Compound & Symmetry & Method & Result \\
\hline
LaYLu2O6 & R32 & DFT (PBE) & harmonic mean of the directional hole effective masses 0.845 m_e \\
CdZr(BO3)2 & R-3c & r2SCAN meta-GGA & total magnetic moment per atom 0.00 Bohr magnetons per atom \\